Simulation summary

Calculations on Zn3In3Ga8 in Immm with r²SCAN yield an interband imaginary permittivity ε″ at 3 eV of 8.6 and an interband imaginary permittivity ε″ at 5 eV of 1.7.

Calculations on a P-on-Se substitution (site 3 of 3) in trigonal Zr₂TiSe₃Te₃ in P3m1, no. 156 (1 in 12) with SOGGA (remark: doubtful: it includes the strain energy of another functional's geometry) yield a substitution energy E_sub of 1.52 eV.